Computed values

Q: What does r2SCAN+U give for TlNpO(PO4) [C2/c]?
A: The volume of the unit cell (Z = 4) is 511.0 Å³.

Q: What does r²SCAN give for In2AlGaO6 [R3, rhombohedral]?
A: The volume of the unit cell (hexagonal axes) is 325.1 Å³ and the number of formula units Z is 3.